Calculated properties

With HSE06+D3, we obtain for C8H6S2 [P21/c] a volume of the conventional unit cell of 383.5 Å³ and a number of atoms in the cell of 32.
With PET-OMat-S (machine-learned potential), we obtain for HfZr2W3N6 [P-6] a volume of the unit cell of 142.9 Å³ and a number of formula units Z of 1.
Calculations on Gd2NClI2 [P-4m2] with SevenNet-l3i5 (machine-learned potential) yield a volume of the conventional unit cell (6 atoms) of 161.2 Å³.
With PBEsol, we obtain for PbCdS2 [I-42d] a unit cell volume (Z = 4) of 411.2 Å³.
Calculations on PdBr2 [Pa-3] with HSE06 yield a unit cell volume (Z = 4) of 269.1 Å³.
With r2SCAN, we obtain for CsRu2P2 [I4/mmm] a cell volume V of 229.6 Å³ and a number of formula units Z of 2.
Calculations on SrGe5Te6 [C2/m] with HSE06 yield a unit cell volume (Z = 2) of 690.8 Å³ and a volume per atom of 28.78 Å³.
With r²SCAN+rVV10, we obtain for SrIn2O4 [Fd-3m] a unit cell volume of 841.7 Å³, a number of formula units Z of 8 and a volume per atom of 15.03 Å³.
With PET-MAD-S 1.6 (machine-learned potential), we obtain for w-BAs a cell volume (4 atoms) of 54.90 Å³.
Calculations on CrOCl [Pmmn] with PBE yield a unit cell volume (6 atoms) of 109.2 Å³.
Calculations on pre-perovskite PbTiO3 [I4/m] with r2SCAN yield a cell volume V of 589.3 Å³ and a number of atoms in the cell of 40.
With HSE06, we obtain for In5Ga2P5As2 [R3m] a unit-cell volume (hexagonal axes, Z = 3) of 1047 Å³ and a volume per atom of 24.92 Å³.
With BEEF-vdW, we obtain for AuCu2Mg [I-4m2] a unit-cell volume (8 atoms) of 122.8 Å³ and a volume per atom of 15.35 Å³.
With HSE06, we obtain for Ag2GaAlSe4 [I-4] a cell volume of 399.2 Å³ and a number of formula units Z of 2.
Calculations on B20 PtAl [P213] with PBEsol yield a cell volume V (Z = 4) of 115.4 Å³.
With MACE-MPA-0 (machine-learned potential), we obtain for GePb2O6 [C222] a cell volume of 424.8 Å³, a number of formula units Z of 2 and a volume per atom of 23.60 Å³.